Simulation summary

Crystal, Symmetry, Theory, Remark, Result
tetragonal LaMn2Ga2, I4/mmm, DFT-r2SCAN, -, volume of the conventional unit cell 203.7 Å³; number of formula units Z 2
trigonal KBe2ReN4, P3, r2SCAN+rVV10, -, volume of the conventional unit cell 128.3 Å³; number of atoms in the cell 8; volume per atom 16.04 Å³
orthorhombic In4Se3 (tetraindium triselenide), Pnnm, DFT-PBE, -, volume of the conventional unit cell 822.4 Å³; number of atoms in the cell 28; volume per atom 29.37 Å³
tetragonal Hg2MgSeTe2, I-4m2, PET-OMAD-S (machine-learned potential), -, volume of the conventional unit cell 386.4 Å³; number of atoms in the cell 12
FeCoNi, I4mm, EAM (force field), -, volume of the conventional unit cell (Z = 2) 67.22 Å³
B20 osmium monosilicide, -, DFT-PBEsol, -, volume of the conventional unit cell 106.7 Å³; number of formula units Z 4
orthorhombic Cs2RbAgBr5, Cmc21, r2SCAN+rVV10, -, volume of the conventional unit cell (Z = 4) 1314 Å³
YTi3N4, P63/mmc, MACE-MPA-0 (machine-learned potential), -, volume of the conventional unit cell (16 atoms) 169.6 Å³; volume per atom 10.60 Å³
tetragonal TiAgAl2, I-4m2, DFT-r2SCAN, -, volume of the conventional unit cell (Z = 2) 129.6 Å³; volume per atom 16.20 Å³
trigonal RbNaZnF6, P312, DFT-HSE06, -, volume of the conventional unit cell (Z = 1) 162.7 Å³; volume per atom 18.08 Å³
rhombohedral GeAs2Te4, R-3m, r2SCAN+D4, -, "volume of the conventional unit cell (hexagonal axes, Z = 3) 580.4 Å³"
rhombohedral MoPt3, R-3m, EAM (force field), -, "volume of the conventional unit cell (hexagonal axes, Z = 3) 182.2 Å³"
monoclinic YPu2I6, C2/m, r2SCAN+rVV10, -, volume of the conventional unit cell 681.8 Å³; number of atoms in the cell 18
monoclinic SnGe5C6, Cm, PET-OMAD-S (machine-learned potential), -, volume of the conventional unit cell 301.0 Å³; number of formula units Z 2; volume per atom 12.54 Å³
orthorhombic ZnWO4 (zinc tungstate), Pnc2, PET-OMAD-S (machine-learned potential), -, volume of the conventional unit cell 132.0 Å³; number of formula units Z 2
rhombohedral Hf6Mn16GeSi6, R3m, DFT-PBE, -, volume of the conventional unit cell (hexagonal axes) 1175 Å³; number of atoms in the cell 87
monoclinic Sr2Ag3In, Cm, r2SCAN+SOC, -, volume of the conventional unit cell 318.7 Å³; number of atoms in the cell 12
monoclinic Ir2Ni2Ge3Si, Pm, DFT-PBEsol, -, volume of the conventional unit cell (8 atoms) 113.4 Å³
monoclinic Co2PtCu8, C2/m, EAM (force field), -, volume of the conventional unit cell (Z = 2) 255.4 Å³; volume per atom 11.61 Å³
hexagonal Li3Ni2Cu3, P-62m, DFT-r2SCAN, -, volume of the conventional unit cell 100.1 Å³; number of formula units Z 1
tetragonal Ba2CaReO6, -, PET-OMat-S (machine-learned potential), -, volume of the conventional unit cell 303.7 Å³; number of atoms in the cell 20
BaNbMnSb2, I-4m2, SevenNet-0 (machine-learned potential), -, volume of the conventional unit cell (10 atoms) 273.0 Å³; volume per atom 27.30 Å³
trigonal K3Ta2SbO9, P-3m1, MACE-MPA-0 (machine-learned potential), -, volume of the conventional unit cell 195.5 Å³; number of formula units Z 1; volume per atom 13.03 Å³
Sc2NbAs3, I4/mmm, SCAN+rVV10, doubtful: the cell isn't fully relaxed, volume of the conventional unit cell (Z = 2) 230.8 Å³; volume per atom 19.23 Å³
NaLi3B2F10, C2/m, HISS, -, volume of the conventional unit cell (32 atoms) 349.7 Å³
fluorite-type nickel disilicide, -, rSCAN, -, volume of the conventional unit cell 156.6 Å³; number of atoms in the cell 12; volume per atom 13.05 Å³
rhombohedral LiZr2Cu4, R-3m, DFT-r2SCAN, -, "volume of the conventional unit cell (hexagonal axes, Z = 3) 320.7 Å³"
Nb2V2B3, C2/m, DFT-r2SCAN, -, volume of the conventional unit cell (Z = 2) 172.0 Å³
tetragonal LaCuSb2, P4/nmm, DFT-r2SCAN, -, volume of the conventional unit cell 201.0 Å³; number of formula units Z 2
ZnMn2Te4, Fd-3m, MACE-MPA-0 (machine-learned potential), -, volume of the conventional unit cell 1560 Å³; number of formula units Z 8
tetragonal LiCuHgSnS4, I-4, DFT-r2SCAN, -, volume of the conventional unit cell (16 atoms) 352.7 Å³; volume per atom 22.04 Å³
monoclinic PbGe2, C2/m, DFT-r2SCAN, -, volume of the conventional unit cell 340.8 Å³; number of atoms in the cell 12